Calculated properties

formula  symmetry  method  result
Al2As3Tl  Cc  r2SCAN+rVV10  cell volume (Z = 4) 595.2 Å³
half-Heusler FeTeTi  -  r²SCAN  cell volume 199.3 Å³; number of formula units Z 4
Hf2NZn  C2/m  LDA  cell volume 116.3 Å³; number of formula units Z 2; volume per atom 14.54 Å³
Co2KO3  P21  r2SCAN+U  cell volume (Z = 2) 168.0 Å³
CN3Nb3Zr  Amm2  PBEsol  cell volume (Z = 2) 176.1 Å³
Cu2GeNaO4  I-42m  r²SCAN  cell volume 180.0 Å³; number of formula units Z 2
F6HgIr  R-3  r2SCAN+rVV10  cell volume (hexagonal axes) 330.0 Å³; number of formula units Z 3
Ba2PtCuP2  Pmm2  PBEsol  cell volume 137.3 Å³; number of atoms in the cell 6; volume per atom 22.88 Å³
Ta2C  R-3m  LDA  cell volume (hexagonal axes, Z = 3) 121.8 Å³; volume per atom 13.53 Å³
AuIr2Y3  P4/mmm  r²SCAN  cell volume (6 atoms) 125.9 Å³; volume per atom 20.98 Å³
Nb3O8Pt  Cm  SevenNet-0 (machine-learned potential)  cell volume (Z = 2) 337.9 Å³; volume per atom 14.08 Å³
Ag2HgS2Se2Sn  C2  r2SCAN+rVV10  cell volume 411.7 Å³; number of atoms in the cell 16